DFT-r2SCAN gives AlCdZr2 in P4/mmm, #123 a unit-cell volume (4 atoms) of 81.44 Å³.

DFT-r2SCAN gives B4Ga2MgNiO12 in P-1, #2 a volume of the unit cell of 171.0 Å³ and a number of atoms in the cell of 20.

SevenNet-l3i5 (machine-learned potential) predicts that delta-vanadium nitride has a cell volume V of 70.19 Å³ and a number of atoms in the cell of 8.

AM05 gives AlPd2Ga in Cmcm a volume of the unit cell (16 atoms) of 226.4 Å³ and a volume per atom of 14.15 Å³.

DFT-r2SCAN gives B4HfMg in P6/mmm, #191 a volume of the unit cell of 58.92 Å³ and a number of formula units Z of 1.

PBE+D3(BJ) predicts that PtS4W in P2/m, #10 has a conventional cell volume of 109.7 Å³ and a number of formula units Z of 1.

DFT-PBEsol gives C2CsPdRb in P3m1, #156 a unit cell volume of 135.1 Å³ and a number of formula units Z of 1.

SevenNet-0 (machine-learned potential) gives Cr3Cu in Cmmm, #65 a conventional cell volume (8 atoms) of 92.85 Å³.

DFT-PBEsol predicts that SiSn in Fm-3m, #225 has a unit cell volume of 173.4 Å³ and a number of formula units Z of 4.

DFT-r2SCAN gives BeCd3S4 in I-42m a unit cell volume of 352.8 Å³, a number of formula units Z of 2 and a volume per atom of 22.05 Å³.

MACE-MPA-0 (machine-learned potential) gives HfTiNb2Ge2 in Fmm2 a cell volume V (24 atoms) of 427.6 Å³.

MACE-MPA-0 (machine-learned potential) predicts that HfO2 (hafnium oxide) in P4/nbm, #125 has a conventional cell volume (Z = 4) of 133.0 Å³.

DFT-PBEsol predicts that Cs4I3PSn in P-6m2, #187 has a volume of the conventional unit cell (Z = 1) of 486.1 Å³.

r2SCAN+D4 predicts that Be2CdSe2Te in Cmc21, #36 has a unit cell volume of 524.3 Å³, a number of formula units Z of 4 and a volume per atom of 21.85 Å³.

DFT-PBEsol predicts that O8SnZr3 in C2/m, #12 has a conventional cell volume (Z = 2) of 303.2 Å³.

r2SCAN+rVV10 predicts that Cs2Zn13Al2 in P321 has a unit cell volume of 375.9 Å³, a number of formula units Z of 1 and a volume per atom of 22.11 Å³.

r2SCAN+rVV10 gives Bi4Cs5Te10Y in C2/m, #12 a cell volume V of 1606 Å³ and a number of formula units Z of 2.

r2SCAN+U gives BaCs3K2Ni6O12 in P-1, #2 a cell volume V (48 atoms) of 815.5 Å³.

DFT-PBEsol predicts that Li2GeF6 in P321 has a volume of the unit cell (27 atoms) of 284.2 Å³ and a volume per atom of 10.53 Å³.

r2SCAN+rVV10 predicts that Rh2RuTe6 in P-31m, #162 has a unit cell volume of 213.9 Å³ and a number of formula units Z of 1.

r2SCAN-L predicts that Ag3Mg4Sc in Im-3m, #229 has a conventional cell volume (Z = 2) of 312.4 Å³.

DFT-r2SCAN gives AuRbSe in Cmcm, #63 a unit cell volume (12 atoms) of 395.3 Å³.

DFT-PBEsol predicts that AlScSe3 in P63/mmc, #194 has a unit cell volume of 233.5 Å³ and a number of atoms in the cell of 10.

optB86b-vdW gives Heusler AlHfPd2 in Fm-3m, #225 a volume of the unit cell of 260.3 Å³ and a number of atoms in the cell of 16.